- TiO2(B), partner: Cu(001): r2SCAN r2SCAN work of adhesion to Cu(001) 0.43 J/m2, wetting ratio with the copper (001) surface calculated using the r²SCAN meta-GGA 0.12, specific interfacial energy in contact with copper (001) using the r2SCAN functional 1.94 J/m2